Calculated properties

At the r²SCAN level, tetragonal Mg4AgIn5 (P4/mmm, No. 123) shows a volume of the unit cell of 221.6 Å³ and a number of atoms in the cell of 10.
According to r²SCAN, rhombohedral HgAu2Ti4N3 (R-3m, No. 166) has a volume of the unit cell (hexagonal axes) of 391.8 Å³ and a number of formula units Z of 3.
At the MACE-MPA-0 (machine-learned potential) level, rhombohedral CsK3Ta3BiO12 (R-3m, No. 166) shows a volume of the unit cell (hexagonal axes) of 837.9 Å³, a number of formula units Z of 3 and a volume per atom of 13.97 Å³.
At the GGA-PBEsol level, rhombohedral PdPt3Se8 (R-3, No. 148) shows a volume of the unit cell (hexagonal axes) of 692.6 Å³ and a number of atoms in the cell of 36.
According to rev-vdW-DF2, trigonal YCu3P2 (P-3m1, No. 164) has a volume of the unit cell (Z = 1) of 89.40 Å³.
At the GGA-PBEsol level, tetragonal NbGa3 (I4/mmm, No. 139) shows a volume of the unit cell (Z = 2) of 124.8 Å³ and a volume per atom of 15.60 Å³.
According to r2SCAN+rVV10, orthorhombic Ti2V3P5 (Cmcm, No. 63) has a volume of the unit cell (80 atoms) of 1182 Å³.
At the r²SCAN level, cubic ScCuSn (F-43m, No. 216) shows a volume of the unit cell of 237.8 Å³ and a number of atoms in the cell of 12.
According to revPBE+D3, full-Heusler Fe2VSn has a volume of the unit cell of 207.7 Å³, a number of formula units Z of 4 and a volume per atom of 12.98 Å³.
At the GGA-PBE level, ReIr (Pmma) shows a volume of the unit cell of 58.24 Å³ and a number of atoms in the cell of 4.
According to r²SCAN, Y4NiRu2 (R-3m) has a volume of the unit cell (hexagonal axes, Z = 3) of 461.4 Å³.
According to r²SCAN, orthorhombic SrPdAuSi2 (F222, No. 22) has a volume of the unit cell of 382.0 Å³ and a number of formula units Z of 4.
At the GGA-PBE level, rock-salt SnS (Fm-3m) shows a volume of the unit cell (8 atoms) of 198.6 Å³.
At the r²SCAN level, tetragonal HfFeIr2 (P4/mmm, No. 123) (remark: doubtful: it relaxed to a cell whose proportions differ from the given one's by over 8%) shows a volume of the unit cell of 61.05 Å³ and a number of atoms in the cell of 4.
According to r2SCAN+rVV10, trigonal Y2ScN3 (P-3m1, No. 164) has a volume of the unit cell (6 atoms) of 80.82 Å³.
At the r²SCAN level, hexagonal CaGaSn (P6_3/mmc, No. 194) shows a volume of the unit cell of 306.8 Å³ and a number of atoms in the cell of 12.
At the r²SCAN level, TaNbRu (Fmm2) shows a volume of the unit cell of 198.1 Å³, a number of atoms in the cell of 12 and a volume per atom of 16.51 Å³.
According to r2SCAN+rVV10, PdNi2B (Cmcm) has a volume of the unit cell (16 atoms) of 162.6 Å³.
At the HSE level, LaCdPb (P63mc) (remark: doubtful) shows a volume of the unit cell of 173.1 Å³ and a number of atoms in the cell of 6.
At the PBE+D3(BJ) level, fluorite-type strontium dichloride (Fm-3m, No. 225) shows a volume of the unit cell of 342.5 Å³ and a number of formula units Z of 4.
At the HSEsol level, orthorhombic TiWMo2Si8 (Pmmm, No. 47) shows a volume of the unit cell (Z = 1) of 158.6 Å³.
At the SevenNet-l3i5 (machine-learned potential) level, ZrHfO4 (P21212) shows a volume of the unit cell of 152.4 Å³ and a number of atoms in the cell of 12.
At the r²SCAN level, orthorhombic Nb3Ru4Al (Cmmm, No. 65) shows a volume of the unit cell (16 atoms) of 241.9 Å³.
According to PBE+U, orthorhombic Gd3Pd4Si4 (Immm, No. 71) has a volume of the unit cell of 404.8 Å³ and a number of formula units Z of 2.